Ga4B3N7 (space group R3, rhombohedral) by MACE-MPA-0 (machine-learned potential) => cell volume V (hexagonal axes, 42 atoms) 368.9 Å³
CoRhAs (space group P-62m, hexagonal) by MACE-MPA-0 (machine-learned potential) => volume of the unit cell (Z = 3) 125.4 Å³